First-principles data

formula  symmetry  system  functional  theoretical electronic band gap [eV]
tetragonal K2MnBr2F2  I4/mmm, No. 139  -  HSE  5.2
monoclinic Cs2UO2F4  C2/m, No. 12  -  HSE  5.0
tetragonal Ca4In2O  I4_1/amd, No. 141  (110) face, 8.6 Å thin film  GGA-PBEsol  0.0
tetragonal Sr3PtO4  I4/mmm, No. 139  lattice fixed to that of Ba3PtO4  RS-DDH  3.6